{"compound": "MgPbF4", "space_group": "Cmc2_1", "system": "(010) surface", "method": "band alignment in G0W0 (on r2SCAN's bands)", "E_vac − E_VBM (G0W0, lowest-energy surface) [eV]": 10.05, "G0W0 electron affinity of the most stable surface [eV]": 1.91}
{"compound": "TaCaO4", "space_group": "P-1", "system": "(110) surface", "method": "band alignment in G0W0 (on r2SCAN's bands)", "E_vac − E_VBM (G0W0, lowest-energy surface) [eV]": 7.95, "G0W0 electron affinity of the most stable surface [eV]": 1.83}